With PET-MAD-S 1.6+D3(BJ) (machine-learned potential), we obtain for IrSF (P3m1) a cell volume per atom of 15.6 Å^3/atom. Calculations on a random solid solution of YMgZn (76.7% Zn) (Pm-3m) with r2SCAN yield a cell volume per atom of 23.7 Å^3/atom.